Q: What does r2SCAN give for Al4CoLa2Ge2 (I4/mmm, No. 139)?
A: The Vzz at the Ge nucleus is 1.37 ×10²¹ V/m², the EFG asymmetry parameter η at the Ge site is 0.00, the magnitude of CQ(Ge) is 6.50 MHz and the highest-frequency Ge NQR line is 1.08 MHz.

Q: What does r²SCAN+rVV10 give for UY3Tl3Te8 (R-3m, No. 166)?
A: The Vzz at the Tl nucleus is -3.37 ×10²¹ V/m², the EFG asymmetry parameter η at the Tl site is 0.28, the Vzz at the Y nucleus is -0.66 ×10²¹ V/m² and the EFG asymmetry parameter η at the Y site is 0.85.

Task: estimate the r2SCAN result for Ga2PSb (Pmn21, No. 31).
Answer: atomic volume 24.2 Å³ per atom

Task: estimate the HSE06 result for H vacancy in C12H6Li2O4 (P21/c) (site 4e at 0.5 0.05 0.17).
Answer: (+/0) charge transition level above the VBM 0.65 eV, (+/0) charge transition level below the CBM 2.62 eV, (0/-) charge transition level above the VBM 2.85 eV and (0/-) charge transition level below the CBM 0.41 eV